First-principles data

| formula | symmetry | theory | unit cell volume (hexagonal axes, 54 atoms) [Å³] |
|---|---|---|---|
| K2WMo2ReO12 | R-3m | r2SCAN | 683.1 |